Calculated properties

With PBE (216 sites), we obtain for NV⁻ in 3C-SiC with side Sn and back Sn a fine-structure parameter D of 1098 MHz, a transverse zero-field splitting E of 57.4 MHz and a ¹³C dipolar hyperfine coupling b at C1 of 17.2 MHz.
With PBE spin-spin tensor, we obtain for VV⁰ with Sn at a back site in 3C-SiC strained by (−2%, −0.5%, −1.25%) a fine-structure parameter D of 1639 MHz and a transverse zero-field splitting E of 53.8 MHz.
Calculations on the negatively charged NV center in diamond at a strain of (−0.5%, −0.5%, −0.5%) with PBE (216 sites) yield a fine-structure parameter D of 2405 MHz and a ¹³C dipolar hyperfine coupling b at C1 of 26.3 MHz.